DFT results

Crystal	Symmetry	System	Theory	Remark	Result	experimental value
Ba4AgAuO6	Cmcm	-	r2SCAN shifted to the HSE06 gap	-	direct absorption onset at α = 1 μm⁻¹ 3.17 eV; calculated absorption onset relative to the band gap 0.10 eV; direct absorption onset at α = 10 μm⁻¹ 3.31 eV; absorption coefficient at 589 nm from direct transitions 0.00 per μm; photovoltaic efficiency limit of a 0.5 μm film from direct optical transitions 2.9 %	-
Pu4Sb2AsN2	C2/m	-	r2SCAN	-	formation energy per atom -1.25 eV per atom	-
SrZrBi3	Pbcm	-	r2SCAN+rVV10	-	formation energy per atom -0.60 eV per atom	-
Pt3AgIn2	P4/mmm	-	PBEsol	doubtful	c lattice constant 11.24 Å	-
AgCrS2	R3m	-	r2SCAN	-	number of 4d electrons per silver atom in filled states 9.8; VBM-referenced center of mass of the occupied Ag 4d partial DOS -3.48 eV; number of 3d electrons per chromium atom in filled states 4.7; VBM-referenced center of mass of the occupied Cr 3d partial DOS -2.14 eV; number of 3p electrons per sulfur atom in filled states 4.8; VBM-referenced center of mass of the occupied S 3p partial DOS -3.17 eV	-
β-silicon nitride	-	-	HSE03	-	calculated max. energy gap near EF 5.517 eV; calculated energy of the lowest unoccupied state relative to the highest occupied state 5.517 eV	Si3N4 (amorphous): band gap = 4.8 eV (photoelectron spectroscopy)
Mo2C(110) (ζ-Fe2N type) covered by Au(001)	-	-	r2SCAN+rVV10	-	work of interfacial separation per unit area 3.29 J/m2; work of adhesion Wad (at most 2γ_metal) 2.79 J/m2; angle of contact 0 deg; separation between the metal and substrate slabs 1.77 Å	-
YCI	C2/m	-	r2SCAN+rVV10	-	ħω_p 2.88 eV; Fermi velocity vF (rms) 4.82 ×10⁵ m/s; bulk resistivity × electron mean free path 34.5 ×10⁻¹⁶ Ω m²; ωp,min 0.58 eV; largest principal plasma frequency 4.18 eV; resistivity × MFP along the best axis 18.0 ×10⁻¹⁶ Ω m²	-
PtSr2N2	I4/mmm	-	r2SCAN	-	⟨ωph⟩ 238 cm^-1; θD (from mean phonon frequency) 457 K; largest phonon band gap 271 cm^-1; zero-point energy correction 44.3 meV/atom; cv at 298 K 0.272 J g⁻¹ K⁻¹	-
BiBa8Sb3At4	R-3m	-	r2SCAN+rVV10	-	calculated band gap including spin-orbit coupling 0.84 eV	-
KAlC2O6	R-3	300 K	r2SCAN	-	κ_lat (a axis) 7.2 W m-1 K-1; lattice thermal conductivity along the b axis 7.2 W m-1 K-1; κph ∥ c 1.7 W m-1 K-1	-
W3PaCs2O12	R-3m	-	r2SCAN	-	calculated E_gap 0.00 eV	-
Ti2AlO	P63/mmc	-	MACE-MPA-0 (machine-learned potential)	-	B0 167 GPa	-
Cr4VNb	F-43m	(1,1) superlattice	r2SCAN	-	formation energy per atom 0.20 eV per atom	-
PuLaRbCl6	P-31c	-	r2SCAN+U	-	magnitude of the Pu spin magnetic moment with spin-orbit coupling 5.25 μ_B; total spin magnetic moment with spin-orbit coupling 5.86 μB per formula unit	-
Ta2ScS4	Imm2	-	r2SCAN	-	principal EFG component Vzz at the Sc site -2.11 ×10²¹ V/m²; asymmetry parameter η of the Sc EFG tensor 0.57; magnitude of e²qQ/h at the Sc site 11.2 MHz; max. NQR freq. (Sc) 2.32 MHz; principal EFG component Vzz at the Ta site -9.46 ×10²¹ V/m²; asymmetry parameter η of the Ta EFG tensor 0.41	-
YCaSe2	P4/mmm	-	r2SCAN	-	unit-cell parameter a 4.114 Å; c lattice constant 5.827 Å	-
Sr5Sb3	P6_3/mcm	-	r2SCAN+rVV10	-	principal EFG component Vzz at the Sb site 4.93 ×10²¹ V/m²; asymmetry parameter η of the Sb EFG tensor 0.92; magnitude of e²qQ/h at the Sb site 64.7 MHz; max. NQR freq. (Sb) 17.3 MHz	-
FeCa5O6	C2/m	-	r2SCAN+U	-	formation energy per atom -2.96 eV per atom	-
amorphous As17Sb13Se70	-	-	r2SCAN+rVV10	a learned potential made the glass	static dielectric constant ε0 17.0	-
In3VO4Cl4	Fmm2	-	BEEF-vdW	doubtful	direction-averaged hole mass mh (harmonic mean) 3.264 m_e	-
Nb12CrO10	P4/mmm	-	r2SCAN	-	elastic shear modulus 120 GPa; Young's modulus of elasticity 308 GPa	-
K3Cm(PO4)2	P2_1/m	-	r2SCAN shifted to the HSE06 gap	-	refractive index n (λ → ∞) 1.63; optical permittivity ε_opt 2.66; optical constant n at 589 nm 1.64; long-wavelength refractive-index anisotropy 0.010; birefringence Δn at 589 nm 0.011; Abbe number 82	-
Ru2Ti	Cmmm	-	rSCAN	doubtful: it includes the strain energy of another functional's geometry	formation energy per atom -0.29 eV per atom	-